DFT results

Zr3TaGa2 (space group #42) by r²SCAN -> states at Fermi level with spin-orbit coupling 0.71 per eV per atom
CaYAu2 (space group #123) by r²SCAN -> states at Fermi level with spin-orbit coupling 0.51 per eV per atom
SmAu2In (space group #225) by r²SCAN -> states at Fermi level with spin-orbit coupling 0.38 per eV per atom
BaSrSn (space group #189) by r²SCAN -> states at Fermi level with spin-orbit coupling 0.016 per eV per atom
CaPt2B2C (space group I4/mmm) by r²SCAN -> states at Fermi level with spin-orbit coupling 0.14 per eV per atom, cohesive energy with spin-orbit coupling 5.98 eV/atom
RuTa4S8 (space group #194) by r²SCAN -> states at Fermi level with spin-orbit coupling 0.19 per eV per atom, cohesive energy with spin-orbit coupling 5.76 eV/atom
Ti4Pt2Ga5 (space group #10) by r²SCAN -> states at Fermi level with spin-orbit coupling 0.34 per eV per atom
Zr3Pt2AuZn3 (space group #189) by r²SCAN -> states at Fermi level with spin-orbit coupling 0.58 per eV per atom
TiPdPt2 (space group #123) by r²SCAN -> states at Fermi level with spin-orbit coupling 0.21 per eV per atom
TiAu4 (space group #71) by r²SCAN -> states at Fermi level with spin-orbit coupling 0.48 per eV per atom
LiRuIrSi (space group #216) by r²SCAN -> states at Fermi level with spin-orbit coupling 0.68 per eV per atom, cohesive energy with spin-orbit coupling 5.22 eV/atom
Pt2GaGe (space group P21/m) by r²SCAN -> states at Fermi level with spin-orbit coupling 0.17 per eV per atom